DFT results

Formula & Space group & experiment & Functional & Result \\
\hline
MoTiGd2O8 & I-4 & - & DFT (r2SCAN) & Curie point 2.2 K; MFA critical temperature T_c 3.4 K; Weiss temperature -3.8 K; spin wave (SW) bandwidth W_SW 0.26 meV \\
V3O7 & Pmmn & V3O7 (C2/c): Curie-Weiss temperature 10 K (high-temperature fit, uncertainty 5 K) & r2SCAN+U+rVV10 & Curie point 3.5 K; MFA critical temperature T_c 5.1 K; Weiss temperature 5.1 K; spin wave (SW) bandwidth W_SW 5.8 meV; spin-wave stiffness 11 meV Å²; A_ex 0.04 pJ/m \\
WMn2Ba3O9 & P-3m1 & - & DFT (r2SCAN) & Curie point 370 K; MFA critical temperature T_c 754 K; Weiss temperature 754 K; spin wave (SW) bandwidth W_SW 195 meV \\
RhCeSr2O6 & P21/c & - & DFT (r2SCAN) & Curie point 41 K; MFA critical temperature T_c 56 K; Weiss temperature 56 K; spin wave (SW) bandwidth W_SW 65 meV; spin-wave stiffness 137 meV Å²; A_ex 0.39 pJ/m \\
NiCrV2 & P4/mmm & - & DFT (r2SCAN) & Curie point 977 K; MFA critical temperature T_c 1500 K; Weiss temperature -2000 K; spin wave (SW) bandwidth W_SW 641 meV \\
Mn2ZrS4 & P4122 & - & DFT (r2SCAN) & Curie point 179 K; MFA critical temperature T_c 293 K; Weiss temperature -429 K; spin wave (SW) bandwidth W_SW 33 meV \\
FeAg3O4 & I-42m & - & DFT (r2SCAN) & Curie point 599 K; MFA critical temperature T_c 731 K; Weiss temperature 731 K; spin wave (SW) bandwidth W_SW 161 meV \\
Cu2TlK2Cl6 & C2/m & - & DFT (r2SCAN) & Curie point 27 K; MFA critical temperature T_c 52 K; Weiss temperature 52 K; spin wave (SW) bandwidth W_SW 106 meV \\
SnTiCrO6 & P42nm & - & r2SCAN+U & Curie point 7.3 K; MFA critical temperature T_c 10 K; Weiss temperature 10 K; spin wave (SW) bandwidth W_SW 4.7 meV; spin-wave stiffness 14 meV Å²; A_ex 0.11 pJ/m \\
Ti2Te3 & C2/m & - & DFT (r2SCAN) & Curie point 370 K; MFA critical temperature T_c 592 K; Weiss temperature 581 K; spin wave (SW) bandwidth W_SW 585 meV \\
double perovskite UMnSr2O6 & - & - & r2SCAN+U & Curie point 25 K; MFA critical temperature T_c 37 K; Weiss temperature 37 K; spin wave (SW) bandwidth W_SW 7.4 meV \\
AlFe6Zr5 & Immm & - & DFT (r2SCAN) & Curie point 781 K; MFA critical temperature T_c 1060 K; Weiss temperature 1060 K \\